Calculated properties

triclinic GaSe2 (space group P1)
functional: PET-OMat-S (machine-learned potential)
unit cell volume (Z = 2): 164.3 Å³
volume per atom: 27.38 Å³

tetragonal BaAlAu2Zn (space group I-4m2)
functional: DFT (LDA)
unit cell volume (10 atoms): 213.8 Å³
volume per atom: 21.38 Å³

orthorhombic Ca2MnIr2 (space group Immm)
functional: DFT (r2SCAN)
unit cell volume (Z = 2): 207.1 Å³

MgZn2O3 (space group P3m1)
functional: DFT (LDA)
unit cell volume: 69.52 Å³
number of formula units Z: 1
volume per atom: 11.59 Å³

rhombohedral NaScS2 (space group R-3m)
functional: DFT (PBEsol)
unit cell volume (hexagonal axes): 235.6 Å³
number of formula units Z: 3

HgF2 (space group Fm-3m)
functional: DFT (PBEsol)
unit cell volume (12 atoms): 170.8 Å³

tetragonal RbSrCl3 (space group P4/mbm)
functional: rev-vdW-DF2
conventional cell volume: 335.1 Å³
number of atoms in the cell: 10

tetragonal NiAgIn4 (space group I422)
functional: SevenNet-0 (machine-learned potential)
unit cell volume: 254.5 Å³
number of formula units Z: 2

monoclinic IrPt (space group C2/m)
functional: DFT (PBE)
unit-cell volume: 120.5 Å³
number of atoms in the cell: 8
volume per atom: 15.06 Å³

orthorhombic CoZn2Te3 (space group Imm2)
functional: MACE-MPA-0 (machine-learned potential)
unit cell volume (12 atoms): 337.9 Å³

rhombohedral Li2MgSbH (space group R3m)
functional: DFT (r2SCAN)
unit cell volume (hexagonal axes): 303.9 Å³
number of formula units Z: 3

ZrTiO4 (space group P21/m)
functional: MACE-MPA-0+D3(BJ) (machine-learned potential)
unit-cell volume (12 atoms): 132.0 Å³

orthorhombic CdHgSe2 (space group Pmn2_1)
functional: DFT (PBEsol)
cell volume V: 229.2 Å³
number of atoms in the cell: 8
volume per atom: 28.66 Å³

triclinic Mg2Sb2O7 (space group P-1)
functional: DFT (PBEsol)
conventional cell volume (Z = 2): 271.6 Å³

Mg3CdZn2S6 (space group Cm)
functional: DFT (PBEsol)
unit cell volume: 522.2 Å³
number of atoms in the cell: 24

tetragonal In2PAs (space group P-4m2)
functional: GFN1-xTB (tight binding)
conventional cell volume (4 atoms): 109.0 Å³
volume per atom: 27.24 Å³

rhombohedral MgGeN2 (space group R3m)
functional: DFT (LDA)
unit cell volume (hexagonal axes, Z = 3): 139.4 Å³

rhombohedral KSr2AtO6 (space group R-3)
functional: DFT (r2SCAN)
unit cell volume (hexagonal axes): 497.4 Å³
number of formula units Z: 3

monoclinic HfSnPt2S8 (space group C2/c)
functional: PET-OMAD-S+D3(BJ) (machine-learned potential)
cell volume V: 939.8 Å³
number of formula units Z: 4

AuCu3-type YbTl3
functional: DFT (r2SCAN)
unit cell volume: 107.9 Å³
number of formula units Z: 1
volume per atom: 26.98 Å³

orthorhombic MoPt (space group Pmma)
functional: vdW-DF2
cell volume: 66.68 Å³
number of formula units Z: 2
volume per atom: 16.67 Å³

orthorhombic Ir4CuIn4 (space group Imm2)
functional: DFT (r2SCAN)
unit cell volume (18 atoms): 332.5 Å³

tetragonal Ag2CuPbSe4 (space group I-4)
functional: DFT (PBEsol)
unit cell volume (16 atoms): 407.0 Å³

YPt2Ga3 (space group C2/m)
functional: DFT (r2SCAN)
unit cell volume (36 atoms): 644.0 Å³
volume per atom: 17.89 Å³

tetragonal BaB2C2 (space group P4/mbm)
functional: DFT (r2SCAN)
cell volume (Z = 2): 133.0 Å³

WC-type NbN (space group P-6m2)
functional: DFT (PBE)
unit cell volume: 22.10 Å³
number of atoms in the cell: 2

Rb2AgRhBr6 (space group P-3m1)
functional: DFT (PBEsol)
volume of the conventional unit cell (Z = 1): 312.2 Å³

L12 LaPd3
functional: HSE12s
unit cell volume (Z = 1): 74.28 Å³
volume per atom: 18.57 Å³

rhombohedral ZnInPS (space group R3m)
functional: DFT (PBEsol)
unit cell volume (hexagonal axes, 12 atoms): 270.5 Å³
volume per atom: 22.54 Å³

monoclinic Au2CdSiSe2STe (space group Cm)
functional: DFT (r2SCAN)
cell volume: 416.0 Å³
number of atoms in the cell: 16

tetragonal ZrTi2CuGa2 (space group I4/mmm)
functional: DFT (r2SCAN)
unit-cell volume (24 atoms): 384.2 Å³

hexagonal PtNi3SiGe (space group P-6m2)
functional: DFT (r2SCAN)
unit cell volume (Z = 1): 74.21 Å³